| crystal | symmetry | method | result |
|---|---|---|---|
| Ba2Co2Ge2C | P-1 | r²SCAN | C24 5.4 GPa; C25 1.6 GPa; C26 -6.5 GPa; C34 5.4 GPa; C35 -1.2 GPa; C36 3.9 GPa |
| Cu2O3 | Fdd2, #43 | r²SCAN | C11 270 GPa; C12 81.5 GPa; C13 80.2 GPa; C22 278 GPa; C23 126 GPa; C33 106 GPa |
| RhTi3Te6 | R-3, #148 | r²SCAN | C15 4.5 GPa |
| KMnCl3 | Pm-3m | r2SCAN+U | C11 66.0 GPa; C12 21.3 GPa; C44 16.5 GPa |
| Ti2NbBi | P4/mmm, #123 | r²SCAN | C11 201 GPa; C12 94.3 GPa; C13 75.2 GPa; C33 240 GPa; C44 60.9 GPa; C66 61.3 GPa |
| AgAu5 | Cmmm | r²SCAN | C44 28.6 GPa; C55 37.2 GPa; C66 28.4 GPa |
| alpha-LiFePO4 | - | r2SCAN+U | C11 147 GPa; C12 71.7 GPa; C13 60.5 GPa; C22 205 GPa; C23 49.1 GPa; C33 186 GPa |
| NiCo3O8 | R-3m, #166 | r2SCAN+U+rVV10 | C11 356 GPa; C12 97.8 GPa; C13 22.4 GPa; C33 51.5 GPa; C44 11.3 GPa; C14 4.1 GPa |
| Cs3Cu2Br5 | Pnma, #62 | r2SCAN+rVV10 | C11 27.4 GPa; C12 10.7 GPa; C13 8.0 GPa; C22 32.1 GPa; C23 8.5 GPa; C33 28.5 GPa |
| ZnSeO3·H2O | P21/c, #14 | r2SCAN+rVV10 | C46 -4.0 GPa |
| TlOsBr6 | C2/c, #15 | r2SCAN+rVV10 | C11 22.2 GPa; C12 13.0 GPa; C13 8.9 GPa; C22 15.4 GPa; C23 11.3 GPa; C33 27.7 GPa |
| Sr2Ir4AlGe3 | P-4m2, #115 | r²SCAN | C11 205 GPa; C12 94.3 GPa; C13 107 GPa; C33 183 GPa; C44 57.0 GPa; C66 64.4 GPa |
| HoSeF | Pnma, #62 | r²SCAN | C11 116 GPa; C12 47.3 GPa; C13 79.6 GPa; C22 159 GPa; C23 51.3 GPa; C33 115 GPa |
| La6SbAs3Se2 | C2/m, #12 | r2SCAN+rVV10 | C11 123 GPa; C12 36.7 GPa; C13 52.0 GPa; C22 122 GPa; C23 51.8 GPa; C33 106 GPa |
| NbMn3Pt12 | P4/mmm, #123 | r²SCAN | C11 326 GPa; C12 189 GPa; C13 190 GPa; C33 320 GPa; C44 118 GPa; C66 118 GPa |
| C4H10DyN3O12 | P-1, #2 | r2SCAN+rVV10 | C11 48.2 GPa; C12 20.0 GPa; C13 21.9 GPa; C22 39.3 GPa; C23 17.8 GPa; C33 42.4 GPa |
| TiV7O12 | P1, #1 | r2SCAN+U | C44 85.1 GPa; C55 84.6 GPa; C66 106 GPa; C14 -4.6 GPa; C15 -2.8 GPa; C16 1.3 GPa |
| TaPt6Cu | P4/mmm, #123 | r²SCAN | C11 358 GPa; C12 201 GPa; C13 218 GPa; C33 342 GPa; C44 119 GPa; C66 97.3 GPa |
| Y6C3S2 | C2/m | r²SCAN | C11 188 GPa; C12 49.5 GPa; C13 47.9 GPa; C22 191 GPa; C23 49.0 GPa; C33 160 GPa |
| Hf3Ru4Ga | Pmmm, #47 | r²SCAN | C11 379 GPa; C12 133 GPa; C13 131 GPa; C22 324 GPa; C23 175 GPa; C33 329 GPa |
| PtSbP | P213, #198 | r²SCAN | C11 316 GPa; C12 62.3 GPa; C44 77.2 GPa |
| Ti2MnB2 | P4/mbm, #127 | r²SCAN | C11 481 GPa; C12 121 GPa; C13 127 GPa; C33 438 GPa; C44 220 GPa; C66 207 GPa |
| C6H12CaMnO12 | C2/c, #15 | r2SCAN+U+rVV10 | C44 17.6 GPa; C55 9.4 GPa; C66 12.3 GPa; C15 -3.2 GPa; C25 5.0 GPa; C35 -0.9 GPa |
| Pr2B5 | C2/c, #15 | r²SCAN | C11 224 GPa; C12 28.4 GPa; C13 73.7 GPa; C22 287 GPa; C23 40.7 GPa; C33 261 GPa |